Computed values

formula & symmetry & system & theory & volume per atom [Å^3/atom] \\
\hline
Ga₂AlAs₂P & P3m1, no. 156 & - & PET-OMAD-S (machine-learned potential) & 21.9 \\
Rb₄Au₂BiP (rubidium gold bismuth phosphide) & Amm2, no. 38 & - & r²SCAN+rVV10 & 34.5 \\
Ti3Cu2AgS8 & R-3m & - & DFT (LDA) & 17.2 \\
Fe₃N₂ (iron nitride) & R3̄c, no. 167 & - & DFT-PBEsol & 8.4 \\
SnV₆O₁₂ (tin vanadium oxide) & R3̄, no. 148 & - & r²SCAN+U & 10.1 \\
W₂Ru₅GaB₂ (tungsten ruthenium gallium boride) & P4/mbm, no. 127 & - & DFT-r2SCAN & 12.4 \\
LaEuTe2 & R-3m & - & r²SCAN+rVV10 & 33.8 \\
Ta-V-Pd compound TaVPd & P4mm, no. 99 & superlattice, 1/1 stacking & revTPSS & 15.2 \\